Simulation summary

At the PBEsol level, trigonal Sn2ZrO6 in P-31m shows a lowest optical phonon at the zone centre (negative if imaginary) of 99.10 cm⁻¹, a mean electronic relative permittivity of 4.800, a long-wavelength refractive index (mean over directions) of 2.191 and a birefringence (extraordinary less ordinary index) of -0.055.

At the PBEsol level, orthorhombic Sc4As3Se in Cmmm shows a lowest optical phonon at the zone centre (negative if imaginary) of 104.3 cm⁻¹.

At the r2SCAN level, In2GaP2Bi in Cm shows a lowest optical phonon at the zone centre (negative if imaginary) of 32.09 cm⁻¹.

At the PBEsol level, tetragonal ordered Ga0.5Al0.5P in P-4m2 (uniaxially strained by -1.5% along [100]) shows a lowest optical phonon at the zone centre (negative if imaginary) of 114.8 cm⁻¹, a mean lattice thermal conductivity at 300 K of 48.35 W/(m K), a lattice thermal conductivity across the c axis at 300 K of 50.69 W/(m K), a lattice thermal conductivity along the c axis at 300 K of 43.66 W/(m K) and a mean lattice thermal conductivity at 300 K with a single isotope of each element of 49.47 W/(m K).

According to SevenNet-0 (machine-learned potential), Ir3Ga2Al in P4/mmm (-0.75% biaxial strain in the (001) plane) has a lowest optical phonon at the zone centre (negative if imaginary) of 41.40 cm⁻¹.

At the PET-OMAD-S+D3(BJ) (machine-learned potential) level, chalcopyrite SnCdAs2 (uniaxially strained by +1% along [110]) shows a lowest optical phonon at the zone centre (negative if imaginary) of 41.36 cm⁻¹.

At the r2SCAN+D3(BJ) level, ZrTiS6 in Pm (+1.8% shear strain between [010] and [001]) shows a lowest optical phonon at the zone centre (negative if imaginary) of 67.60 cm⁻¹.

At the HSE06 level, trigonal Cu3YAs2 in P-3m1 (at the lattice parameters of YCu3P2) shows a lowest optical phonon at the zone centre (negative if imaginary) of 111.5 cm⁻¹.

At the r2SCAN level, tetragonal Au8Cr in I4/mmm shows a lowest optical phonon at the zone centre (negative if imaginary) of 59.47 cm⁻¹.

According to SevenNet-0 (machine-learned potential), Na3HF2 in Immm has a lowest optical phonon at the zone centre (negative if imaginary) of 145.9 cm⁻¹.

At the Stillinger-Weber (force field) level, CdZn4Se4Te in Imm2 (at 2 GPa) shows a lowest optical phonon at the zone centre (negative if imaginary) of 49.49 cm⁻¹.

At the PBEsol level, trigonal SnCSi in P-3m1 shows a lowest optical phonon at the zone centre (negative if imaginary) of 71.01 cm⁻¹.

According to PET-OMat-S (machine-learned potential), tetragonal AuCo2Hf in P4/mmm has a lowest optical phonon at the zone centre (negative if imaginary) of 102.5 cm⁻¹.

According to r2SCAN, FeCo4Pd in P3m1 (on the lattice of FeCo4Ni) has a lowest optical phonon at the zone centre (negative if imaginary) of -92.69 cm⁻¹.

At the HSE06 level, cubic BiNaRbKF6 in F-43m shows a lowest optical phonon at the zone centre (negative if imaginary) of -86.37 cm⁻¹.

At the HSE06 level, orthorhombic V3Ta2 in Fmmm shows a lowest optical phonon at the zone centre (negative if imaginary) of 47.89 cm⁻¹.